DFT results

We ran r²SCAN+rVV10 on Cs2Na6Pd in P-3m1 and found that its unit cell volume (9 atoms) is 422.2 Å³.

When BaSrO2 in P-6m2 is calculated with SevenNet-0 (machine-learned potential), the unit cell volume (4 atoms) is 78.57 Å³ and the volume per atom is 19.64 Å³.

We ran optB88-vdW on SiGe in No. 166 and found that its unit cell volume (hexagonal axes, 12 atoms) is 265.8 Å³.

We ran r2SCAN on Sc3ZrO in No. 221 and found that its unit cell volume is 92.92 Å³ and its number of atoms in the cell is 5.

We ran HSE06 on CaIr2SiGe in No. 107 and found that its unit cell volume is 171.7 Å³, its number of formula units Z is 2 and its volume per atom is 17.17 Å³.

We ran r²SCAN+rVV10 on Zn2OTe in No. 1 and found that its unit cell volume is 651.5 Å³ and its number of atoms in the cell is 32.

We ran r2SCAN on Sc2GeTe4 in No. 12 and found that its unit cell volume is 420.7 Å³ and its number of formula units Z is 2.

We ran LDA on LaPdGe2Si in I4mm and found that its unit cell volume is 186.8 Å³ and its number of formula units Z is 2.

We ran r2SCAN on Tl5YF8 in No. 82 and found that its unit cell volume is 514.4 Å³ and its number of atoms in the cell is 28.

When K3RbCdP2 in No. 160 is calculated with PET-MAD-S 1.6 (machine-learned potential), the unit cell volume (hexagonal axes) is 781.6 Å³ and the number of atoms in the cell is 21.

When R-niobium pentoxide in No. 12 is calculated with r²SCAN+D3(BJ)-ATM, the unit cell volume is 195.4 Å³ and the number of atoms in the cell is 14.

When HfV2C2 in No. 166 is calculated with AM05, the unit cell volume (hexagonal axes) is 170.9 Å³ and the number of formula units Z is 3.

When BaClBr in No. 166 is calculated with r2SCAN, the unit cell volume (hexagonal axes, 18 atoms) is 643.0 Å³ and the volume per atom is 35.72 Å³.

We ran rVV10 on CoCl3 in P-31m and found that its unit cell volume (8 atoms) is 165.8 Å³ and its volume per atom is 20.73 Å³.

We ran r2SCAN on BaSr2Ag2 in P21/m and found that its unit cell volume (Z = 2) is 386.9 Å³.

We ran PBEsol on Pb2Sn2HgS5 in No. 8 and found that its unit cell volume is 490.7 Å³ and its number of formula units Z is 2.

We ran r2SCAN on LiLu2S3 in No. 71 and found that its unit cell volume (12 atoms) is 229.1 Å³.

We ran PBE on Pd2CuSn in P-6m2 and found that its unit cell volume (Z = 1) is 75.60 Å³ and its volume per atom is 18.90 Å³.

When hexagonal-diamond Ge in P63/mmc is calculated with PBEsol, the unit cell volume is 91.23 Å³, the number of atoms in the cell is 4 and the volume per atom is 22.81 Å³.

When orthorhombic perovskite lanthanum gallate is calculated with vdW-DF3-opt2, the unit cell volume (Z = 4) is 238.8 Å³.

When ZnSb2O4 in P21/c is calculated with r²SCAN+rVV10, the unit cell volume is 428.1 Å³ and the number of formula units Z is 4.

We ran RPBE on zinc-blende AlAs in F-43m and found that its unit cell volume (8 atoms) is 192.4 Å³.

We ran rVV10 on 2H-niobium ditelluride and found that its unit cell volume (Z = 2) is 166.2 Å³.

We ran r2SCAN on LaPd2VO6 in No. 2 and found that its unit cell volume (Z = 8) is 1146 Å³ and its volume per atom is 14.32 Å³.

We ran r2SCAN on HgZn3S3Se in No. 160 and found that its unit cell volume (hexagonal axes) is 524.1 Å³ and its number of formula units Z is 3.

We ran PBEsol on NiPd3Cu2 in No. 164 and found that its unit cell volume (6 atoms) is 77.88 Å³.

When TiV in No. 11 is calculated with WC, the unit cell volume (4 atoms) is 59.19 Å³ and the volume per atom is 14.80 Å³.

We ran r2SCAN on NbZrV2Si4 in No. 25 and found that its unit cell volume (8 atoms) is 121.1 Å³.

When B1 sodium iodide is calculated with PBE, the unit cell volume (8 atoms) is 279.2 Å³ and the volume per atom is 34.90 Å³.

We ran revPBE on Ge2Sn in P3m1 and found that its unit cell volume (6 atoms) is 171.4 Å³.

When kaliochalcite (KCu2H3S2O10) is calculated with r2SCAN, the unit cell volume (36 atoms) is 380.2 Å³.

When cupric oxide (CuO) in No. 131 is calculated with RPBE, the unit cell volume (Z = 2) is 46.55 Å³.